Calculations on lithium beryllium arsenide (LiBeAs) (P63mc, no. 186) with MS-B86bl yield a unit cell volume (6 atoms) of 81.51 Å³. Calculations on cesium rubidium iodide (CsRbI2) (P-6m2, no. 187) with r²SCAN yield a unit cell volume of 218.5 Å³ and a number of atoms in the cell of 4. Calculations on BaCaHf2O6 (I-42m) with r²SCAN yield a unit cell volume (20 atoms) of 274.4 Å³ and a volume per atom of 13.72 Å³. With GGA-PBEsol, we obtain for lithium samarium palladium phosphide (LiSmPd2P2) (P-3m1, no. 164) a unit cell volume (6 atoms) of 95.95 Å³ and a volume per atom of 15.99 Å³. Calculations on CsYW2O8 (P4/nnc) with HSE yield a unit cell volume (24 atoms) of 390.0 Å³. Calculations on C9H18CoN3OS2 (P-1, no. 2) with r²SCAN+rVV10 yield a unit cell volume of 585.5 Å³, a number of formula units Z of 2 and a volume per atom of 8.610 Å³. With r²SCAN, we obtain for Zr5Sn3 (P63/mcm) a unit cell volume of 364.5 Å³, a number of formula units Z of 2 and a volume per atom of 22.78 Å³. With GGA-PBEsol, we obtain for Pb3SnSe2Te2 (Cm, no. 8) a unit cell volume (16 atoms) of 484.4 Å³. With GGA-PBEsol, we obtain for Mg3GeN (Pm-3m) a unit cell volume of 76.25 Å³ and a number of formula units Z of 1. With r²SCAN, we obtain for titanium hafnium molybdenum carbide (Ti2HfMoC4) (C2/m, no. 12) a unit cell volume (16 atoms) of 171.3 Å³. Calculations on lithium barium hafnium fluoride (LiBaHf2F11) (I4/m, no. 87) with r²SCAN yield a unit cell volume (60 atoms) of 747.0 Å³. Calculations on K2ClBr (C2/m, no. 12) with GGA-PBEsol yield a unit cell volume of 524.9 Å³ and a number of atoms in the cell of 16. With r²SCAN, we obtain for calcium gallium germanide (Ca4GaGe) (P4/mmm, no. 123) a unit cell volume of 190.9 Å³ and a number of atoms in the cell of 6. With GGA-PBEsol, we obtain for NiCo2S4 (Fd-3m) a unit cell volume (56 atoms) of 777.7 Å³. Calculations on the In-Ni-Bi compound InNiBi (F-43m, no. 216) with PET-OMat-S (machine-learned potential) yield a unit cell volume (Z = 4) of 267.7 Å³ and a volume per atom of 22.31 Å³. With r²SCAN, we obtain for sodium tantalum niobium oxide (Na2TaNbO6) (R3, no. 146) a unit cell volume (hexagonal axes) of 356.7 Å³, a number of atoms in the cell of 30 and a volume per atom of 11.89 Å³. Calculations on perovskite KVF3 (Pm-3m) with r²SCAN+U yield a unit cell volume (5 atoms) of 70.85 Å³. Calculations on Ba24Ir(BO3)8P7 (P-3m1) with r²SCAN yield a unit cell volume (Z = 1) of 1424 Å³. Calculations on erbium cobalt germanide (ErCoGe) (P4/nmm, no. 129) with r²SCAN yield a unit cell volume (6 atoms) of 107.9 Å³. With revTPSS, we obtain for titanium manganese antimonide (Ti2Mn3Sb) (P-3m1, no. 164) a unit cell volume of 81.18 Å³, a number of formula units Z of 1 and a volume per atom of 13.53 Å³. With r²SCAN, we obtain for SrNiH3 (Pm-3m) a unit cell volume of 48.85 Å³, a number of atoms in the cell of 5 and a volume per atom of 9.770 Å³. With GGA-PBEsol, we obtain for zinc diphosphate (P21/c, no. 14) a unit cell volume (44 atoms) of 483.1 Å³. With r²SCAN+rVV10, we obtain for the Y-Rh-Au-Hg compound Y2Rh3AuHg2 (P-4m2, no. 115) a unit cell volume (Z = 1) of 146.8 Å³. With PET-OMat-S (machine-learned potential), we obtain for Co4Cu3 (R-3m) a unit cell volume (hexagonal axes) of 236.3 Å³, a number of atoms in the cell of 21 and a volume per atom of 11.25 Å³. With r²SCAN, we obtain for the Ir-Pd-Be compound IrPd2Be3 (P4/mmm, no. 123) a unit cell volume (Z = 1) of 66.42 Å³. With r²SCAN, we obtain for CaRh2B2N (I4/mmm) a unit cell volume (Z = 2) of 144.4 Å³. Calculations on the Mo-Al compound Mo3Al (Immm, no. 71) with SG4 yield a unit cell volume (Z = 2) of 121.1 Å³. Calculations on potassium zinc tin selenide (K2ZnSnSe4) (I-42m, no. 121) with r²SCAN yield a unit cell volume (16 atoms) of 439.0 Å³. Calculations on the Ti-Mn-Ir compound TiMnIr (Imma, no. 74) with PET-OMat-S (machine-learned potential) yield a unit cell volume of 173.7 Å³, a number of formula units Z of 4 and a volume per atom of 14.48 Å³. With Vashishta (force field), we obtain for α-cristobalite silicon dioxide a unit cell volume (Z = 4) of 162.6 Å³. With GGA-PBE, we obtain for wurtzite CdTe (P63mc) a unit cell volume of 145.1 Å³ and a number of formula units Z of 2. With r²SCAN, we obtain for tungsten diarsenide (Cmc21, no. 36) a unit cell volume (12 atoms) of 205.5 Å³.